crystal & symmetry & case & method & remark & result \\
\hline
melt-quenched amorphous Zr-Ti-Hf-Al-O (cation ratio Zr:Ti:Hf:Al = 33:30:23:14) & - & - & r2SCAN+rVV10 & a learned potential made the glass & Cahill-Pohl minimum thermal conductivity at 300 K 1.1 W/(m K); Cahill-Pohl minimum thermal conductivity at high temperature 1.2 W/(m K); longitudinal speed of sound 5.70 km/s; transverse speed of sound 3.01 km/s \\
ZnTe$_5$ & Cmmm & - & r2SCAN+rVV10 & - & absorption of a small sphere in water (400 to 700 nm) 19 μm²/μm³; absorption of a small sphere in water (700 to 1350 nm) 2.2 μm²/μm³ \\
UHf$_2$Se$_6$ & C2/m & - & r2SCAN+rVV10 & - & volume 27.4 Å³/atom \\
orthorhombic PtSi(100) on SnSe(010) [Cmcm] & - & - & r2SCAN+rVV10 with HSE06 band edges & this method failed a lab check: a barrier's change between two metals on one substrate & electron barrier 0.35 eV; hole barrier 0.14 eV \\
CsTlTiF$_6$ & P312 & - & PET-MAD-S 1.6 (machine-learned potential) & - & lowest optical phonon at the zone centre (negative if imaginary) -44.39 cm⁻¹ \\
CoGaAl & Pnma & - & r2SCAN & - & electrons per atom (filled shells, Al 3p) 2.0; band centre from the Fermi level (filled shells, Al 3p) -3.87 eV \\
Fe$_2$Rh & Cmmm & - & r2SCAN & - & log moment slope with log volume 0.32; hydrostatic bulk modulus 208 GPa \\
Ba$_3$PtO$_4$ & I4/mmm & - & r2SCAN & - & bulk over shear modulus 2.76; longitudinal sound speed 4.22 km/s; transverse sound speed 2.08 km/s; mean sound speed 2.34 km/s; Debye temperature 265 K; minimum lattice thermal conductivity 0.67 W/(m K) \\
Ag2MnSiSe4 & I-42m & - & r2SCAN+rVV10 & - & nearest neighbours (Si–Se) 2.29 Å; nearest neighbours (Mn–Se) 2.55 Å; nearest neighbours (Ag–Se) 2.62 Å \\
ordered Hf$_{0.5}$Zr$_{0.5}$O$_2$ & Pc & vacancy–Si defect pair ($\mathrm{Vac_{Hf}}$–$\mathrm{Si_{Hf}}$), alloy in an ordered configuration & HSE06 & the host may rearrange around Si_Hf–v_Hf(-1) & net spin moment (charge -1) 1 μB \\
Sn$_2$Se$_3$ & Pnma & - & r2SCAN+rVV10 & - & volume 27.0 Å³/atom \\
La$_8$Ge$_5$Bi & I$\bar{4}$ & substitutional Ga impurity at the Ge site (site 1 of 2), site fraction 1/10 & r2SCAN+SOC & - & substitution energy 0.97 eV \\